Computed values

crystal; symmetry; case; functional; remark; result
(100) B2 iron rhodium surface; -; outermost layer half a layer of Fe, subsurface Rh; r2SCAN meta-GGA; -; "local moment on the iron atoms nearest the surface 3.46 Bohr magnetons; local moment on the rhodium atoms nearest the surface 1.08 Bohr magnetons"
Y2Rh2CuSi3; Amm2; (011) surface, ending in Y over Rh, Si and Cu; r2SCAN meta-GGA; -; workfunction 3.31 eV
(111) Zn2AuLi surface; Fm-3m; -; r2SCAN meta-GGA; -; workfunction 3.41 eV
Ga8P3As5; R3m; neutral As vacancy (site 1 of 5), 48-atom cell, μ_i = μ_i(pure element); HSE06 hybrid DFT; doubtful: it includes the strain energy of another functional's geometry; formation enthalpy 3.79 eV